| crystal | symmetry | method | remark | result |
|---|---|---|---|---|
| In2Al2NP3 | C2 | PET-OMAD-S (machine-learned potential) | - | cell volume (Z = 2) 315.3 Å³ |
| CdCl2-type cadmium bromide | R-3m | r²SCAN+rVV10 | - | cell volume (hexagonal axes, Z = 3) 259.0 Å³ |
| BaAl2ZrO6 | P4/mmm | DFT (r2SCAN) | - | cell volume (Z = 1) 104.7 Å³; volume per atom 10.47 Å³ |
| LiGaPb2O6 | P-31m | DFT (r2SCAN) | - | cell volume (10 atoms) 118.1 Å³; volume per atom 11.81 Å³ |
| V5W3 | P4/mmm | PET-OMAD-S (machine-learned potential) | - | cell volume (8 atoms) 111.4 Å³ |
| Cs2AgNiF6 | Cmcm | r²SCAN+U | - | cell volume 651.6 Å³; number of atoms in the cell 40 |
| Ta5W4Al | P4/mmm | SevenNet-l3i5 (machine-learned potential) | - | cell volume (10 atoms) 169.5 Å³; volume per atom 16.95 Å³ |
| Ba3C | Cmme | MACE-MPA-0 (machine-learned potential) | doubtful: it relaxed to a cell whose proportions differ from the given one's by over 8% | cell volume 670.6 Å³; number of atoms in the cell 16 |